DFT results

We ran r²SCAN on the (112̄0) facet of Cs₆CdIn₆Sn₆ [#148] and found that its surface energy γ is 0.16 J/m^2.
When the (102) facet of Ga₂BiP [#122] is calculated with r²SCAN, the surface energy γ is 0.57 J/m^2.
We ran r2SCAN+rVV10 on the (111̄) facet of CuAlTeSe [#9] and found that its surface energy γ is 0.58 J/m^2.
When the (110) facet of Fe₂Pd₃CuAl₆ [#123] is calculated with r²SCAN, the surface energy γ is 1.57 J/m^2.
When the (001) surface of calcium-ferrite-type CaGa2O4 [Pnma] is calculated with r²SCAN, the surface energy γ is 1.31 J/m^2.
When the (131) facet of Ca₂₄Mg₇PtO₃₂ [#69] is calculated with r²SCAN, the surface energy γ is 1.16 J/m^2.
When the (202̄1) facet of TaFeB [#189] is calculated with r²SCAN, the surface energy γ is 3.39 J/m^2.
When the (201) facet of Y₂Hf₂N₃ [#12] is calculated with r²SCAN, the surface energy γ is 1.73 J/m^2.
When the (110) facet of B₄As₃P [#31] is calculated with r²SCAN, the surface energy γ is 1.34 J/m^2.
When the (121) facet of Na₂CdTe₂ [#72] is calculated with r2SCAN+rVV10, the surface energy γ is 0.38 J/m^2.
We ran r²SCAN on the (100) surface of Ca2PdCu [P21/m] (ending in 2 Ca over PdCu) and found that its surface energy γ is 0.53 J/m^2.
When the (010) surface of Lu2Nb4Ga3C3 [Cmcm] is calculated with r²SCAN, the surface energy γ is 1.88 J/m^2.